Ru27La8CaSi17C (space group #8) | r2SCAN | unit cell volume: 1774 Å³ | number of formula units Z: 2 | volume per atom: 16.43 Å³
Mn2Fe3Ni2 (space group I4mm) | PBEsol (remark: doubtful) | unit cell volume (Z = 2): 145.9 Å³
BiPbO2Cl (space group #107) | r²SCAN+rVV10 | unit cell volume (Z = 2): 190.9 Å³
orthorhombic AlSmO3 | optB88-vdW | unit cell volume: 212.6 Å³ | number of formula units Z: 4
CuAl5Ru (space group #187) | PBE | unit cell volume: 212.5 Å³ | number of atoms in the cell: 14
RbSO3F (space group Pnma) | r2SCAN | unit cell volume (Z = 4): 402.7 Å³ | volume per atom: 16.78 Å³
Rb2Ge2SiO7 (space group P21) | r²SCAN+rVV10 | unit cell volume (24 atoms): 377.8 Å³
Sn2Rb2O3 (space group #166) | PBE | unit cell volume (hexagonal axes): 516.9 Å³ | number of atoms in the cell: 21
Re7V2 (space group #164) | r²SCAN+SOC | unit-cell volume (Z = 1): 129.7 Å³
CaKF3 (space group #161) | PBE0 | conventional cell volume (hexagonal axes, 30 atoms): 511.8 Å³ | volume per atom: 17.06 Å³
RuHfN2 (space group #123) | PET-OMat-S (machine-learned potential) | unit cell volume: 43.29 Å³ | number of formula units Z: 1
Cr2VC2 (space group #63) | r2SCAN | conventional cell volume (Z = 4): 190.6 Å³
Al5AsP4 (space group Cm) | PET-OMAD-S (machine-learned potential) | cell volume: 418.5 Å³ | number of atoms in the cell: 20 | volume per atom: 20.93 Å³
ZrPt (space group #221) | MACE-MPA-0 (machine-learned potential) | unit-cell volume: 37.99 Å³ | number of formula units Z: 1
Zr2TiC3 (space group P-3m1) | PET-OMat-S (machine-learned potential) | volume of the conventional unit cell (6 atoms): 72.73 Å³ | volume per atom: 12.12 Å³
Sb3AlP4 (space group Pmm2) | PBE | cell volume: 181.3 Å³ | number of formula units Z: 1
YMg2Sr (space group #225) | rMS-RPBEl | cell volume (Z = 4): 522.8 Å³ | volume per atom: 32.68 Å³
NaTi2V6O13 (space group P1) | PBE+U | cell volume (22 atoms): 255.6 Å³
InGa2AlO6 (space group P1) | HSE06 | unit cell volume: 206.8 Å³ | number of formula units Z: 2 | volume per atom: 10.34 Å³
Si8C7Ge (space group Pm) | PBE | unit cell volume (16 atoms): 186.3 Å³ | volume per atom: 11.64 Å³
InTlS2 (space group #140) | HSE06+D3 | unit cell volume: 390.4 Å³ | number of formula units Z: 4
Th2N3H2 (space group #166) | r²SCAN+D4 | unit cell volume (hexagonal axes): 296.5 Å³ | number of formula units Z: 3
BiSnCdSb (space group #8) | rev-vdW-DF2 | unit-cell volume: 308.2 Å³ | number of formula units Z: 2 | volume per atom: 38.52 Å³
tetradymite-type Sb2Te2Se (space group R-3m) | RPBE (remark: it relaxed far from the starting structure) | unit-cell volume (hexagonal axes, 15 atoms): 606.0 Å³